| crystal | symmetry | system | method | E_form (E_F at midgap) [eV] |
|---|---|---|---|---|
| TiIn2O5 | Pnma, No. 62 | nickel-on-indium substitution, 4c site (0.17, 0.25, 0.74), most favorable growth conditions for this defect | r2SCAN with HSE06 band edges | 1.23 |